First-principles data

compound; space group; functional; computed E_gap [eV]
trigonal Ag2ScIrO4; No. 162; HSE; 2.03